With DFT (r2SCAN), we obtain for O5Sc2Tc (C2/c) a net moment of 0.00 μB per formula unit.
With DFT (r2SCAN), we obtain for B2 AlGd (Pm-3m) (remark: other calculations of this phase find no net moment) a total magnetic moment per formula unit of 7.19 μB.
With DFT (r2SCAN), we obtain for CoFe2Pd (P4/mmm) (remark: another spin order may be lower) a total spin moment of 7.92 μB/formula unit.
Calculations on LiY15In15AsO48 (P1) with hybrid DFT (HSE06) yield a total magnetic moment of 0.00 μB/formula unit.